Calculated properties

compound & symmetry & system & functional & remark & result & measured \\
\hline
SrMg$_{2}$Zr$_{2}$O$_{7}$ & No. 44 & using the SrMg$_{2}$Ti$_{2}$O$_{7}$ cell parameters & r²SCAN+D3(BJ) & - & average ε$_{∞}$ 3.955; long-wavelength index of refraction (isotropic average) 1.989 & - \\
CsClBr$_{6}$ & No. 166 & - & PBEsol+D3(BJ) & - & average ε$_{∞}$ 4.859; long-wavelength index of refraction (isotropic average) 2.204 & - \\
BaCu$_{2}$GeS$_{4}$ & No. 152 & pressurized to 1 GPa & DFT (PBEsol) & doubtful & average ε$_{∞}$ 8.399; long-wavelength index of refraction (isotropic average) 2.898 & - \\
SrZrAs$_{2}$O$_{8}$ & No. 12 & - & DFT (PBEsol) & - & average ε$_{∞}$ 3.367; long-wavelength index of refraction (isotropic average) 1.835 & - \\
RbLi2H3 & I4/mmm & - & DFT (r2SCAN) & - & average ε$_{∞}$ 3.144; long-wavelength index of refraction (isotropic average) 1.773; double refraction (n$_{e}$ − n$_{o}$) -0.037 & - \\
PbFCl-type BaFCl & - & - & HLE16 & - & average ε$_{∞}$ 2.463; long-wavelength index of refraction (isotropic average) 1.570; double refraction (n$_{e}$ − n$_{o}$) -0.011 & refractive index 1.64 (tetragonal, single value) \\
Cd$_{2}$ThS$_{4}$ & No. 65 & - & r²SCAN+D3(BJ)-ATM & doubtful & average ε$_{∞}$ 6.883; long-wavelength index of refraction (isotropic average) 2.624 & - \\
RaPbTeO$_{6}$ & No. 149 & - & DFT (LDA) & - & average ε$_{∞}$ 3.812; long-wavelength index of refraction (isotropic average) 1.952; double refraction (n$_{e}$ − n$_{o}$) -0.224 & - \\
Zr$_{2}$Pt$_{2}$AlSb & No. 122 & - & DFT (PBEsol) & doubtful & average ε$_{∞}$ 17.51; long-wavelength index of refraction (isotropic average) 4.184 & - \\
ScIn$_{2}$N$_{3}$ & No. 36 & - & AK13 & - & average ε$_{∞}$ 6.211; long-wavelength index of refraction (isotropic average) 2.492 & - \\
BaMgPH & No. 186 & (0001) plane strained biaxially by -1% & EV93 & - & average ε$_{∞}$ 6.092; long-wavelength index of refraction (isotropic average) 2.468 & - \\
SrTa$_{2}$S$_{5}$O & No. 8 & +2% strain along [001], no Poisson relaxation & DFT (PBEsol) & doubtful & average ε$_{∞}$ 8.447; long-wavelength index of refraction (isotropic average) 2.906 & - \\
CsRb$_{3}$Br$_{3}$I & No. 38 & - & DFT (r2SCAN) & - & average ε$_{∞}$ 2.480; long-wavelength index of refraction (isotropic average) 1.575 & - \\
ordered Mg$_{0.2}$Cd$_{0.8}$S & No. 160 & - & DFT (PBEsol) & doubtful & average ε$_{∞}$ 5.838; long-wavelength index of refraction (isotropic average) 2.416 & - \\
ScCu$_{3}$In$_{2}$O$_{6}$ & No. 164 & - & AK13 & - & average ε$_{∞}$ 4.842; long-wavelength index of refraction (isotropic average) 2.201 & - \\
Na2LaBiTe3S & Pm & - & DFT (r2SCAN) & - & average ε$_{∞}$ 7.764; long-wavelength index of refraction (isotropic average) 2.787 & - \\
ordered In$_{0.25}$Al$_{0.75}$Sb & No. 121 & +2% biaxial strain in (100), no Poisson relaxation & DFT (PBEsol) & doubtful & average ε$_{∞}$ 13.76; long-wavelength index of refraction (isotropic average) 3.709 & - \\
Mg$_{2}$AgInSe$_{4}$ & No. 121 & - & r²SCAN+D4 & - & average ε$_{∞}$ 5.593; long-wavelength index of refraction (isotropic average) 2.365 & - \\
Li$_{2}$CaMgCl$_{6}$ & No. 146 & - & DFT (PBEsol) & - & average ε$_{∞}$ 3.017; long-wavelength index of refraction (isotropic average) 1.737; double refraction (n$_{e}$ − n$_{o}$) 0.001 & - \\
Ba$_{2}$Ca$_{4}$P$_{2}$SbAs & No. 107 & - & DFT (r2SCAN) & - & average ε$_{∞}$ 5.927; long-wavelength index of refraction (isotropic average) 2.435; double refraction (n$_{e}$ − n$_{o}$) -0.066 & - \\
Li2YScSe3S & Pm & - & EV93 & - & average ε$_{∞}$ 6.630; long-wavelength index of refraction (isotropic average) 2.575 & - \\